* La4AgZn3 in P4/mmm, Y substituting for La (next to 4 Ag, 6 La and 4 Zn), 1 in 16: DFT-LDA (remark: doubtful: it includes the strain energy of another functional's geometry) substitution energy -0.19 eV